DFT results

r²SCAN gives Sc₂Pd₄GaAl (space group P-3m1) a mean Bader charge on scandium atoms of 1.67 e, a mean Bader charge on palladium atoms of -1.31 e, a mean Bader charge on gallium atoms of 0.31 e and a mean Bader charge on aluminum atoms of 1.60 e.
HSE06 gives Mg₃Pt₂Au (space group P4/mmm) ((110) biaxial strain, ε = -1.5%) a lowest optical phonon frequency at Γ (imaginary shown as negative) of 59.63 1/cm.
PBEsol predicts that TeO₃ (space group R-3c) has a lowest optical phonon frequency at Γ (imaginary shown as negative) of 197.7 1/cm, a κl,avg (300 K) of 49.06 W/m-K, a phonon thermal conductivity κph in the plane normal to c at room temperature of 42.16 W/m-K, a κL,c(300 K) of 62.86 W/m-K and a κl,avg (300 K, no isotope scattering) of 50.74 W/m-K.
r²SCAN predicts that AgAl (space group R-3m) has a CIELAB lightness of 91, an a* value of 1, a yellowness (b*) of 0.00 and a CIELAB chroma of 1.
r²SCAN gives Gd₄Zr₃O₁₂ (space group P-1) a specific heat cv at 298 K of 0.345 J g⁻¹ K⁻¹.
PBEsol predicts that Sr₅Te₂S₂Se (space group C2/m) has a S–neighbour distance averaged over the 6 closest atoms of 3.057 Å and a Te–neighbour distance averaged over the 6 closest atoms of 3.234 Å.
GFN1-xTB (tight binding) predicts that Zr2WS2Se4 (space group P3m1) (remark: doubtful: it relaxed to a cell whose proportions differ from the given one's by over 8%) has a lowest optical phonon frequency at Γ (imaginary shown as negative) of -82.25 1/cm.
r²SCAN+rVV10 gives VSbO₂F₆ (space group P-1) an in-plane electron effective mass of 12 m_e, an n-type DOS effective mass of 15 m_e, a CB effective density of states at room temperature of 1.5e+21 cm^-3, an energy of the next conduction band above the lowest one of 0.14 eV, a hole effective mass of 16 m_e and a hole mass mh along the layers of 11 m_e.
r²SCAN predicts that Ba₂IrGa₆ (space group P-3m1) has a Vzz(Ba) of -0.14 ×10²¹ V/m², a barium electric field gradient (EFG) asymmetry parameter of 0.00, an abs(CQ) for Ba of 0.792 MHz, a highest Ba NQR frequency of 0.396 MHz, a Vzz(Ga) of -10.6 ×10²¹ V/m² and a gallium electric field gradient (EFG) asymmetry parameter of 0.13.
r²SCAN gives Sc₂MgSi₂ (space group P4/mbm) a mean interband ε″ (800–2500 nm) of 23.
r²SCAN predicts that CsK₃Sb₂O₅ (space group Cm) has an average volume of cesium atoms by Bader partitioning of 35.7 Å³, an average volume of potassium atoms by Bader partitioning of 21.0 Å³, an average volume of antimony atoms by Bader partitioning of 28.1 Å³ and an average volume of oxygen atoms by Bader partitioning of 19.1 Å³.
LDA predicts that BaPb₅ (space group P6/mmm) (remark: doubtful: it includes the strain energy of another functional's geometry) has a ΔEf of -0.28 eV atom⁻¹.
r²SCAN+rVV10 predicts that Cs2Y2PaSe6 (space group C2/m) (at 300 K) has a lattice thermal conductivity along the a axis within a single 100 nm grain of 1.3 W/m-K, a κL along b in a single 100 nm grain of 1.3 W/m-K and a lattice thermal conductivity along the c axis within a single 100 nm grain of 0.75 W/m-K.
r²SCAN predicts that WNi₂Ir (space group I-4m2) has a G of 123 GPa, an elastic modulus (E) of 325 GPa, a Poisson's ratio σ of 0.32, a mass density of 16.2 g/cm3, a hydrostatic bulk modulus of 306 GPa and a universal elastic anisotropy index of 0.81.
HSE06 gives K2IrBr2Cl4 (space group I4/mmm) a highest Ir on-site moment magnitude within atom-centered spheres of 0.61 μB.
PET-OMat-S (machine-learned potential) predicts that Pd2Ni2GeSi (space group P4mm) has a ΔEf of -0.56 eV atom⁻¹.
a dielectric-dependent hybrid with spin–orbit coupling predicts that a β-Ga1.5Al0.5O3/β-AlGa0.75In0.25O3 heterostructure on a (001) β-Ga1.5Al0.5O3 substrate (remark: this method failed a lab check: barrier for holes) has a valence band offset ΔEv (positive if lower in β-AlGa0.75In0.25O3) of 0.133 eV.
r²SCAN predicts that Sr₂LuNbO₆ (space group P2₁/c) (temperature: 300 K) has a cubic-to-harmonic force ratio in percent at classical thermal displacements of 15, a percent of heat-carrying phonon scattering due to four-phonon processes of 12 and a Wigner coherence term as a percentage of total κL of 15.
r²SCAN gives the (211) surface of Ir₃Ge₇ (space group Im-3m) (top layer 4 Ge, then 2 Ge and, on the other side, top layer 2 Ge, then Ir₃Ge₃) a surface energy averaged over both terminations of 1.06 J/m2 and an average isotropic surface stress (positive = tensile) of 0.9 N/m.
When HfO2 (phase not stated) is measured, the smallest direct gap is 5.9 eV and the band gap is 5.8 eV. HSE06 predicts that HfO2 (space group P42/nmc) has a computed Eg^dir of 6.44 eV and a bandgap calculated with spin–orbit coupling (SOC) of 6.37 eV.
r²SCAN predicts that Ba₂CuGa₇ (space group P4mm) has a ρλ along the worst axis of 39.0 ×10⁻¹⁶ Ω m².
r²SCAN with HSE06 band edges predicts that substitutional O on the S site (O_S) in Bi₄Cu₄S₉ (space group Pnma) (4c site (0.03, 0.25, 0.88)) has a (0/-2) transition level above the valence band of 1.40 eV and a (0/-2) transition level below the conduction band of 0.15 eV.
r²SCAN+rVV10 gives Au(001) on KBr(110) (rock salt structure) an interfacial separation of 2.86 Å.
r²SCAN gives Ag₂CuS₂ (space group Immm) a Cu–S nearest-neighbor distance of 2.28 Å and an Ag–S nearest-neighbor distance of 2.50 Å.